DFT results

MgHgSn2As4 (I-4) by r²SCAN+rVV10 => conventional cell volume 444.0 Å³, number of formula units Z 2, volume per atom 27.75 Å³
TlAsTe2 (R-3m) by r²SCAN+rVV10 => cell volume V (hexagonal axes) 363.0 Å³, number of atoms in the cell 12
Hf₂Ag (I4/mmm) by AM05 => conventional cell volume (Z = 2) 119.0 Å³
KNa₂BiO₄ (I4̄2m) by LAK => cell volume V 268.7 Å³, number of atoms in the cell 16
TaTiCo₆ (Cmmm) by EAM (force field) => volume of the unit cell 200.0 Å³, number of formula units Z 2
ScGaI₄ (C2/m) by r²SCAN+rVV10 => volume of the unit cell (12 atoms) 445.4 Å³
Ir2B (P63/mmc) by DFT (LDA) => unit cell volume 69.05 Å³, number of atoms in the cell 6, volume per atom 11.51 Å³
Ti2Sb (I4/mmm) by DFT (r2SCAN) => unit cell volume 227.4 Å³, number of atoms in the cell 12
ordered Ba₀.₈Ca₀.₂O (I4/mmm) by DFT (PBEsol) => volume of the unit cell 393.3 Å³, number of atoms in the cell 20, volume per atom 19.66 Å³
VSSe (Cm) by rev-vdW-DF2 => unit-cell volume 330.3 Å³, number of atoms in the cell 18, volume per atom 18.35 Å³
Fe4GaZn (P-1) by hybrid DFT (HSE06) => unit cell volume (6 atoms) 78.41 Å³, volume per atom 13.07 Å³
vanadium(V) oxide arsenate (P4/nmm) by PET-OMat-S+D3(BJ) (machine-learned potential) => unit cell volume (14 atoms) 179.6 Å³
AgPdCuSn (I-4m2) by DFT (LDA) => volume of the conventional unit cell (Z = 2) 122.6 Å³
LaCoSi₃ (I4mm) by LAK => cell volume 169.9 Å³, number of formula units Z 2
ZnCd₄S₃Se₂ (Immm) by DFT (r2SCAN) => conventional cell volume 412.4 Å³, number of atoms in the cell 20
CrB-type manganese monoboride by DFT (PBEsol) => volume of the conventional unit cell 64.40 Å³, number of atoms in the cell 8
Bi8W7Se6S20 (P3) by r²SCAN+rVV10 => unit cell volume 984.0 Å³, number of formula units Z 1
ordered AlSb₀.₂₅P₀.₇₅ (P2₁) by GFN1-xTB (tight binding) => unit-cell volume (16 atoms) 321.8 Å³
HYO₂ (Pmn2₁) by DFT (PBE) => cell volume (8 atoms) 94.21 Å³
Ti₂MoN₃ (P3̄m1) by DFT (r2SCAN) => volume of the conventional unit cell (Z = 1) 57.90 Å³
Pd₉CdIn₂ (P3̄m1) by DFT (PBEsol) => volume of the unit cell 187.1 Å³, number of formula units Z 1, volume per atom 15.59 Å³
In₅NAs₄ (R3m) by DFT (r2SCAN) => volume of the unit cell (hexagonal axes) 773.2 Å³, number of atoms in the cell 30, volume per atom 25.77 Å³
MoCo₂Al (Fm3̄m) by DFT (LDA) => volume of the unit cell (16 atoms) 191.4 Å³, volume per atom 11.96 Å³
Ti₅Os₂ (R3̄m) by DFT (r2SCAN) => cell volume (hexagonal axes, 21 atoms) 325.3 Å³
CsLa₃O₅ (R3m) by r²SCAN+rVV10 => cell volume (hexagonal axes) 504.6 Å³, number of atoms in the cell 27
V₅Ga (P2/m) by r²SCAN+D3(BJ) => cell volume 78.80 Å³, number of formula units Z 1, volume per atom 13.13 Å³
BiNbReO₆ (P2₁) by hybrid DFT (HSE06) => unit cell volume (18 atoms) 243.5 Å³
In2SbAlP3As (Pm) by hybrid DFT (HSE06) => unit cell volume 202.0 Å³, number of atoms in the cell 8
TmZn (Pm-3m) by DFT (PBE) => volume of the conventional unit cell (Z = 1) 43.62 Å³
TaGeAs (I4mm) by DFT (LDA) => cell volume (6 atoms) 95.16 Å³
ThIr2Ge2 (I4/mmm) by DFT (r2SCAN) => cell volume (10 atoms) 181.9 Å³, volume per atom 18.19 Å³
W₃P₂N (P6̄2c) by mBEEF => unit cell volume 154.8 Å³, number of formula units Z 2